Mn3Fe3PtCo (P4mm); DFT-r2SCAN; formation enthalpy: -0.05 eV atom⁻¹
tetragonal In4Rh2Ru (I4/mmm); DFT-r2SCAN; formation enthalpy: -0.37 eV atom⁻¹
orthorhombic Al16Cu8Ag7S32Br (Cmm2); DFT-r2SCAN; formation enthalpy: -0.87 eV atom⁻¹
fluorite-type dibismuth tetroxide; MS-B86bl; formation enthalpy: -0.66 eV atom⁻¹
tetragonal Mn2La2RaO7 (I4/mmm); r2SCAN+U; formation enthalpy: -2.97 eV atom⁻¹
cubic BiCoSc (F-43m); DFT-r2SCAN; formation enthalpy: -0.34 eV atom⁻¹
monoclinic GePS (C2/m); SCAN+rVV10 (remark: doubtful: it includes the strain energy of another functional's geometry); formation enthalpy: 0.05 eV atom⁻¹
orthorhombic TaZrSi2 (Pmc2_1); r2SCAN+rVV10; formation enthalpy: -0.71 eV atom⁻¹
Y0.5Sr0.5B6 (Pm-3m), random alloy; DFT-r2SCAN; formation enthalpy: -0.50 eV atom⁻¹
tetragonal TaW3GeSi7 (P4mm); PET-MAD-S 1.6 (machine-learned potential); formation enthalpy: -0.28 eV atom⁻¹
MoPt4 (I4/m); DFT-r2SCAN; formation enthalpy: -0.28 eV atom⁻¹
monoclinic TaRbOI4 (C2); rSCAN (remark: doubtful: it includes the strain energy of another functional's geometry); formation enthalpy: -1.49 eV atom⁻¹
tetragonal CrFr2Br4 (I4/mmm); r2SCAN+U+rVV10; formation enthalpy: -1.58 eV atom⁻¹
triclinic SnZnAg6 (P-1); DFT-r2SCAN; formation enthalpy: 0.07 eV atom⁻¹
ZrMoO5 (C2/c); DFT-r2SCAN; formation enthalpy: -2.71 eV atom⁻¹
EuCrF5 (P21/c); r2SCAN+U; formation enthalpy: -3.53 eV atom⁻¹